Calculated properties

Cu6Au5Si (Immm)
functional: DFT (r2SCAN)
reflectance at 450 nm: 56 %
reflectance at 550 nm: 64 %
reflectance at 633 nm: 74 %
reflectance at 650 nm: 76 %

AuCu3-type Tl₃Yb
functional: DFT (r2SCAN)
reflectance at 450 nm: 77 %
reflectance at 550 nm: 84 %
reflectance at 633 nm: 87 %
reflectance at 650 nm: 87 %

CaNi5Sn3 (Cmcm)
functional: DFT (r2SCAN)
reflectance at 450 nm: 44 %
reflectance at 550 nm: 49 %
reflectance at 633 nm: 55 %
reflectance at 650 nm: 55 %

BaIr2Cu (R3m)
functional: DFT (r2SCAN)
reflectance at 450 nm: 44 %
reflectance at 550 nm: 44 %
reflectance at 633 nm: 45 %
reflectance at 650 nm: 45 %

CuGeTe₄ (C2/m)
functional: r²SCAN+rVV10
reflectance at 450 nm: 67 %
reflectance at 550 nm: 81 %
reflectance at 633 nm: 85 %
reflectance at 650 nm: 85 %

Ag2In3Sn4 (C2/m)
functional: DFT (r2SCAN)
reflectance at 450 nm: 79 %
reflectance at 550 nm: 80 %
reflectance at 633 nm: 80 %
reflectance at 650 nm: 80 %

AuGeTe₄ (C2/m)
functional: r²SCAN+rVV10
reflectance at 450 nm: 72 %
reflectance at 550 nm: 79 %
reflectance at 633 nm: 83 %
reflectance at 650 nm: 83 %

AlGa₂Ti₄Ge₅ (I-4m2)
functional: DFT (r2SCAN)
reflectance at 450 nm: 49 %
reflectance at 550 nm: 53 %
reflectance at 633 nm: 52 %
reflectance at 650 nm: 52 %

IrFeTi₂Sb₂ (R3m)
functional: DFT (r2SCAN)
reflectance at 450 nm: 48 %
reflectance at 550 nm: 47 %
reflectance at 633 nm: 45 %
reflectance at 650 nm: 45 %

Ca2PdAg3 (Cm)
functional: DFT (r2SCAN)
reflectance at 450 nm: 52 %
reflectance at 550 nm: 64 %
reflectance at 633 nm: 67 %
reflectance at 650 nm: 66 %

TiHfAsP (P-6m2)
functional: DFT (r2SCAN)
reflectance at 450 nm: 45 %
reflectance at 550 nm: 49 %
reflectance at 633 nm: 48 %
reflectance at 650 nm: 47 %

LaYRhPd (F-43m)
functional: DFT (r2SCAN)
reflectance at 450 nm: 45 %
reflectance at 550 nm: 51 %
reflectance at 633 nm: 52 %
reflectance at 650 nm: 51 %